First-principles data

r2SCAN meta-GGA gives Mn$_{3}$Fe$_{7}$B$_{10}$ in Pccn, orthorhombic a cell volume (Z = 4) of 674.4 Å³.

DFT (PBEsol) gives NbNi$_{2}$Zn in P4/mmm, tetragonal a unit cell volume (Z = 1) of 50.61 Å³.

HSE06 hybrid DFT gives Sr$_{2}$Pd$_{2}$TeSeO$_{12}$ in C2, monoclinic a volume of the unit cell of 485.2 Å³, a number of atoms in the cell of 36 and a volume per atom of 13.48 Å³.

r2SCAN meta-GGA gives BaLa$_{2}$MnO$_{5}$ in P4/mbm, tetragonal a volume of the conventional unit cell of 275.9 Å³ and a number of formula units Z of 2.

r2SCAN+rVV10 predicts that CsI2 in I4/mmm has a unit cell volume of 621.8 Å³ and a number of formula units Z of 4.

PET-OMAD-S (machine-learned potential) gives AgHF2 in R-3m a conventional cell volume (hexagonal axes, 12 atoms) of 165.7 Å³.

PET-OMAD-S (machine-learned potential) gives LaYN2 in C2/m a cell volume of 260.7 Å³ and a number of atoms in the cell of 16.

MS1 gives V2MoAl in P42/mmc a volume of the unit cell (8 atoms) of 113.9 Å³ and a volume per atom of 14.23 Å³.

r2SCAN+D3(BJ) predicts that Ge$_{3}$SSe$_{5}$ in P31m, trigonal has a unit-cell volume (9 atoms) of 200.9 Å³.

r2SCAN meta-GGA gives MgAg$_{8}$In$_{2}$ in C2/m, monoclinic a unit cell volume (Z = 2) of 401.2 Å³ and a volume per atom of 18.23 Å³.

PET-OMat-S (machine-learned potential) gives La2IrNi2 in Immm a volume of the conventional unit cell of 199.3 Å³ and a number of formula units Z of 2.

PET-MAD-S 1.6 (machine-learned potential) gives SrCaMg4 in P63mc a unit cell volume of 364.2 Å³ and a number of formula units Z of 2.

r2SCAN meta-GGA predicts that Ba$_{5}$Ga$_{2}$Bi in I4/mcm, tetragonal has a unit-cell volume (Z = 4) of 1329 Å³ and a volume per atom of 41.52 Å³.

rVV10 gives sursassite (Mn$_{2}$Al$_{3}$Si$_{3}$O$_{11}$(OH)$_{3}$) a cell volume (Z = 2) of 469.5 Å³.

r2SCAN meta-GGA gives Ir$_{2}$CoPtAl$_{4}$ in Cmmm, orthorhombic a unit cell volume of 211.6 Å³, a number of atoms in the cell of 16 and a volume per atom of 13.22 Å³.

r2SCAN+rVV10 predicts that Ag$_{3}$SnSe$_{4}$ in I$\bar{4}$2m, tetragonal has a cell volume V (16 atoms) of 427.2 Å³ and a volume per atom of 26.70 Å³.

HSE06 hybrid DFT predicts that RuAl2 in Fm-3m has a unit-cell volume of 195.3 Å³ and a number of atoms in the cell of 12.

PBE+U predicts that Cs$_{2}$CaV$_{2}$O$_{7}$ in I4/mmm, tetragonal has a volume of the unit cell of 371.5 Å³ and a number of formula units Z of 2.

MACE-MPA-0 (machine-learned potential) predicts that EuPd$_{2}$Si$_{2}$ in P4/nmm, tetragonal has a unit cell volume (Z = 2) of 183.0 Å³.

PBE+D3 predicts that HgCd$_{2}$S$_{3}$ in P6$_{3}$mc, hexagonal has a unit cell volume of 299.0 Å³, a number of formula units Z of 2 and a volume per atom of 24.91 Å³.

r2SCAN+rVV10 gives Bi2Ge3Te6 in Cm a unit cell volume of 671.9 Å³, a number of formula units Z of 2 and a volume per atom of 30.54 Å³.

DFT (PBEsol) predicts that Ca$_{3}$SbCl$_{3}$ in Pm$\bar{3}$m, cubic has a unit cell volume (Z = 1) of 203.7 Å³ and a volume per atom of 29.09 Å³.

r2SCAN+SOC gives K4Au4Se3S in Pm a cell volume V of 389.1 Å³, a number of atoms in the cell of 12 and a volume per atom of 32.43 Å³.

r2SCAN meta-GGA predicts that YAl(BO$_{3}$)$_{2}$ in P6$_{3}$/m, hexagonal has a cell volume V (40 atoms) of 390.4 Å³ and a volume per atom of 9.760 Å³.